Computed values

With r²SCAN+U, we obtain for CrZrSbO₆ (space group P4₂nm) a largest longitudinal piezoelectric stress coefficient of 0.43 C/m², a largest longitudinal piezoelectric strain coefficient of 1.9 pC/N, a largest piezoelectric shear coefficient of 4.2 pC/N, a hydrostatic piezoelectric coefficient of 1.1 pC/N, a least principal strain coefficient in a field along the polar axis of -1.2 pC/N and a largest transverse coefficient e31,f of a clamped film of 0.57 C/m².